Compound & Symmetry & System & Functional & Remark & Result \\
\hline
Bi$_{2}$Te$_{3}$ & R3m & at 600 kelvin & r2SCAN+rVV10 & - & lattice thermal conductivity (k$_{L}$) 0.86 W/(m K); isotopically pure lattice thermal conductivity 0.86 W/(m K); lattice thermal conductivity κ$_{L}$ for 100 nm grains 0.62 W/(m K); lattice thermal diffusivity α$_{L}$ 0.74 mm²/s; heat capacity at constant volume (C$_{v}$) 1.16 MJ/(m³ K); heat-capacity-weighted anharmonic linewidth-to-frequency ratio in percent 6.3 \\
Dy$_{2}$HfS$_{5}$ & Pnma & at 600 kelvin & DFT (r2SCAN) & - & lattice thermal conductivity (k$_{L}$) 1.7 W/(m K); isotopically pure lattice thermal conductivity 1.7 W/(m K); lattice thermal conductivity κ$_{L}$ for 100 nm grains 1.3 W/(m K); lattice thermal diffusivity α$_{L}$ 0.84 mm²/s; heat capacity at constant volume (C$_{v}$) 2.01 MJ/(m³ K); heat-capacity-weighted anharmonic linewidth-to-frequency ratio in percent 4.0 \\
hexagonal Li$_{2}$O$_{2}$ & - & at 300 kelvin & DFT (r2SCAN) & - & lattice thermal conductivity (κ$_{l}$) along [100] 7.3 W/(m K); lattice contribution to the b-axis thermal conductivity 7.3 W/(m K); lattice thermal conductivity along the c axis 5.7 W/(m K) \\
AgCu$_{2}$NbSe$_{4}$ & P$\bar{4}$2m & at 600 kelvin & r2SCAN+rVV10 & - & lattice thermal conductivity (k$_{L}$) 1.8 W/(m K); isotopically pure lattice thermal conductivity 1.8 W/(m K); lattice thermal conductivity κ$_{L}$ for 100 nm grains 1.1 W/(m K); lattice thermal diffusivity α$_{L}$ 1.0 mm²/s; heat capacity at constant volume (C$_{v}$) 1.70 MJ/(m³ K); heat-capacity-weighted anharmonic linewidth-to-frequency ratio in percent 5.2 \\
GeNbRh & F$\bar{4}$3m & at 300 kelvin & DFT (r2SCAN) & - & lattice thermal conductivity (k$_{L}$) 35 W/(m K); isotopically pure lattice thermal conductivity 38 W/(m K); lattice thermal conductivity κ$_{L}$ for 100 nm grains 19 W/(m K); lattice thermal diffusivity α$_{L}$ 16 mm²/s; heat capacity at constant volume (C$_{v}$) 2.20 MJ/(m³ K); heat-capacity-weighted anharmonic linewidth-to-frequency ratio in percent 0.24 \\
Co$_{3}$O$_{14}$P$_{4}$Sr & P2$_{1}$/c & at 600 kelvin & r2SCAN+U & - & lattice thermal conductivity (k$_{L}$) 1.8 W/(m K); isotopically pure lattice thermal conductivity 1.8 W/(m K); lattice thermal conductivity κ$_{L}$ for 100 nm grains 1.6 W/(m K); lattice thermal diffusivity α$_{L}$ 0.58 mm²/s; heat capacity at constant volume (C$_{v}$) 3.08 MJ/(m³ K); heat-capacity-weighted anharmonic linewidth-to-frequency ratio in percent 4.1 \\
FeIn2Se4 & I-42m & at 600 K & r2SCAN+rVV10 & - & lattice thermal conductivity (κ$_{l}$) along [100] 2.4 W/(m K); lattice contribution to the b-axis thermal conductivity 2.4 W/(m K); lattice thermal conductivity along the c axis 2.4 W/(m K) \\
Cr$_{5}$Ga$_{2}$Ti & P$\bar{4}$m2 & at 600 kelvin & DFT (r2SCAN) & metallic, and in good metals electrons carry most of the heat; the lattice part leaves out scattering by electrons, so may be too high & lattice thermal conductivity (k$_{L}$) 5.8 W/(m K); isotopically pure lattice thermal conductivity 5.9 W/(m K); lattice thermal conductivity κ$_{L}$ for 100 nm grains 5.0 W/(m K); lattice thermal diffusivity α$_{L}$ 2.0 mm²/s; heat capacity at constant volume (C$_{v}$) 2.82 MJ/(m³ K); heat-capacity-weighted anharmonic linewidth-to-frequency ratio in percent 0.97 \\